At the r2SCAN+U level, KTl2Ni2F7 (I4/mmm, tetragonal) shows an electron band mass of 0.92 m₀.
At the r2SCAN level, HfTiPdAg (P4mm, tetragonal) shows a Vzz(Hf) of 9.36 ×10²¹ V/m², an asymmetry parameter of the electric field gradient at Hf of 0.00, a magnitude of the Hf quadrupole coupling constant of 763 MHz, a highest-frequency Hf NQR line of 163 MHz, a Vzz(Ti) of 1.83 ×10²¹ V/m² and an asymmetry parameter of the electric field gradient at Ti of 0.00.
At the MACE-MPA-0 (machine-learned potential) level, WAlS4 (Cmmm, orthorhombic) shows a Hill shear modulus of 29.43 GPa, an E_VRH of 75.65 GPa, a Voigt-Reuss-Hill Poisson ratio ν_VRH of 0.285, a longitudinal sound velocity vl (polycrystalline) of 4.477 km/s, a transverse elastic wave velocity in the polycrystal of 2.454 km/s and a Debye characteristic temperature from elastic data of 304.2 K.
At the r2SCAN level, the (102) surface of In2Sn3S7 (P21/m) (ending in S over S and InSnS2, from the bulk band edges) shows a surface electron affinity of 4.60 eV.